DFT results

| Compound | Space group | Method | Result |
|---|---|---|---|
| trigonal La2Ti4O11 | No. 159 | DFT-r2SCAN | D_calc 5.58 g/cm^3; energy above the convex hull of competing phases 86 meV atom⁻¹; cohesive energy per atom 6.85 eV atom⁻¹ |
| melt-quenched amorphous Ge21Si8Sb24Se47 | - | a learned potential | mass density ρ_m 4.666 g/cm^3; total atom concentration 33.514 atoms/nm³; ⟨CN⟩ 2.919 |